When InNaRb₂As₂ (Ibam) is calculated with r²SCAN+rVV10, the unit cell volume is 734.2 Å³ and the number of atoms in the cell is 24. We ran DFT-r2SCAN on Sn₃Ti₅Se (P6₃/mcm) and found that its unit cell volume is 331.0 Å³, its number of atoms in the cell is 18 and its volume per atom is 18.39 Å³.